Sb$_{2}$S$_{3}$, 2D sheet by PBEsol+D3 => calculated VBM–CBM gap 1.28 eV
FeV(PO$_{4}$)$_{2}$(OH)$_{2}$ [P-1] by HSE06 => calculated VBM–CBM gap 2.76 eV
HoYAg$_{2}$Te$_{4}$ [Cmm2] by r²SCAN+rVV10 (remark: 4f levels left out) => calculated VBM–CBM gap 1.06 eV
Na$_{2}$Zn$_{3}$(SeO$_{3}$)$_{4}$ [C2/c], r2SCAN-optimized structure by PBEsol-1/2 => calculated VBM–CBM gap 5.02 eV
wurtzite LiF [P63mc] by DD-r²SCANH => calculated VBM–CBM gap 14.42 eV [expt.: LiF (Fm-3m): band gap = 13.6 eV (direct, at zone centre)]
NH4AlBP2O8(OH) [P21/c] by r2SCAN => calculated VBM–CBM gap 6.10 eV
Ba3SrO4 [Pm-3m] by HSE06 => calculated VBM–CBM gap 3.46 eV
Cs$_{2}$Ca(SeO$_{3}$)$_{2}$ [R-3m] by HSE06 => calculated VBM–CBM gap 5.87 eV
AlBN2 [R3m], at 20 GPa by r2SCAN => calculated VBM–CBM gap 3.45 eV
zinc-blende GaBi [F-43m] by r2SCAN => calculated VBM–CBM gap 0.00 eV
Pr$_{3}$GaTe$_{2}$ [C2/m] by HSE06 (remark: 4f levels left out) => calculated VBM–CBM gap 0.00 eV
SrMgC$_{4}$ [Cmmm] by HSE12 => calculated VBM–CBM gap 3.68 eV
RbTl$_{2}$V$_{3}$F$_{12}$ [R-3m] by HSE06 => calculated VBM–CBM gap 3.15 eV
YbCuAs2 [P4/nmm] by r2SCAN => calculated VBM–CBM gap 0.00 eV
Al$_{2}$HfO$_{5}$ [Cmcm] by DD-r²SCANH => calculated VBM–CBM gap 8.39 eV
Sr$_{2}$P [R-3m] by HISS => calculated VBM–CBM gap 0.00 eV
HfTi$_{3}$C$_{2}$N$_{2}$ [R-3m] by PBEsol+SOC => calculated VBM–CBM gap 0.00 eV
Ag2HgPbTe4 [I-42m] by optB88-vdW => calculated VBM–CBM gap 0.00 eV
MgBe$_{2}$Se$_{3}$ [Cc] by GW (G0W0@r²SCAN) => calculated VBM–CBM gap 4.40 eV
TaIr$_{7}$ [Fm-3m] by LDA => calculated VBM–CBM gap 0.00 eV
CePtSn [Pnma] by HSE06 => calculated VBM–CBM gap 0.00 eV
ordered WSe$_{1.5}$Te$_{0.5}$ [P2/m], 2D sheet, 1L by sX-LDA => calculated VBM–CBM gap 1.63 eV
Ta7W [Cmmm] by r2SCAN => calculated VBM–CBM gap 0.00 eV
C6H16N2O6P2Pb [C2/c] by HSE06 => calculated VBM–CBM gap 5.12 eV